{"compound": "Ge4 Mo3 Y2", "space_group": "P2_1/c, monoclinic", "method": "DFT (r2SCAN)", "plasma frequency [eV]": 1.60, "Fermi velocity vF (rms) [×10⁵ m/s]": 2.33, "ρ0λ product [×10⁻¹⁶ Ω m²]": 48.7, "lowest Drude plasma frequency [eV]": 1.36, "maximum plasma energy ħω_p [eV]": 1.72, "ρ0λ along the best axis [×10⁻¹⁶ Ω m²]": 42.3}